SrPd(SeO3)2 in C2/c, no. 15, 300 K
functional: r2SCAN
median speed (heat carriers along the worst direction): 1.2 km/s
median lifetime (heat carriers along the worst direction): 8.2 ps

Cs2MgH4 in I4/mmm, no. 139, 300 K
functional: r2SCAN
median speed (heat carriers along the best direction): 1.5 km/s
median lifetime (heat carriers along the best direction): 26 ps

molybdenum ditelluride (MoTe2) in P-6m2, no. 187, 600 K
functional: r²SCAN+rVV10
median speed (heat carriers along the best direction): 1.9 km/s
median lifetime (heat carriers along the best direction): 17 ps

Rb2MnSe2 in Ibam, at 300 K
functional: r²SCAN+rVV10
median speed (heat carriers along the best direction): 1.3 km/s
median lifetime (heat carriers along the best direction): 5.6 ps

Sb4Te3 in R-3m, no. 166, 300 K
functional: r²SCAN+rVV10
median speed (heat carriers along the worst direction): 0.63 km/s
median lifetime (heat carriers along the worst direction): 11 ps

NaFe(SeO4)2 in C2/m, at 300 K
functional: r²SCAN+U
median speed (heat carriers along the best direction): 2.5 km/s
median lifetime (heat carriers along the best direction): 2.3 ps

AcSI in R-3m, no. 166, 300 K
functional: r²SCAN+rVV10
median speed (heat carriers along the best direction): 1.2 km/s
median lifetime (heat carriers along the best direction): 21 ps

VSb2O5 in Pnma, no. 62, 300 K
functional: r²SCAN+U
median speed (heat carriers along the worst direction): 1.0 km/s
median lifetime (heat carriers along the worst direction): 7.6 ps

Nd2Fe2O3Se2 in I4/mmm, no. 139, 600 K
functional: r2SCAN
median speed (heat carriers along the worst direction): 1.4 km/s
median lifetime (heat carriers along the worst direction): 4.5 ps

SrGeIrO6 in P-31c, no. 163, 600 K
functional: r2SCAN
median speed (heat carriers along the worst direction): 1.9 km/s
median lifetime (heat carriers along the worst direction): 6.6 ps

AlSiS in R-3m, no. 166, 300 K
functional: r²SCAN+rVV10
median speed (heat carriers along the worst direction): 1.9 km/s
median lifetime (heat carriers along the worst direction): 75 ps

NaMnSb in P4/nmm, at 300 K
functional: r2SCAN
median speed (heat carriers along the worst direction): 1.2 km/s
median lifetime (heat carriers along the worst direction): 18 ps